Computed values

- InFeB2O6 (R-3), spins up-up-down: LDA+U maximum local spin moment 3.961 Bohr magnetons, energy relative to the FM-initialized state -13.90 meV per Fe atom
- La3Zn2Ga (Cmmm): r2SCAN+D3(BJ) E_f -0.4 eV per atom
- tetragonal ZrIn3 (No. 139): r2SCAN meta-GGA optical reflectivity R at 450 nm 62 %, optical reflectivity R at 550 nm 61 %, optical reflectivity R at 633 nm 56 %, optical reflectivity R at 650 nm 56 %
- triclinic BaTa4S8 (No. 2): r2SCAN+rVV10 5p orbital population per Ba atom (occupied states) 6.0, occupied Ba 5p band center relative to the Fermi level -13.98 eV, 5d orbital population per Ta atom (occupied states) 3.9, 3p orbital population per S atom (occupied states) 4.5, occupied S 3p band center relative to the Fermi level -3.83 eV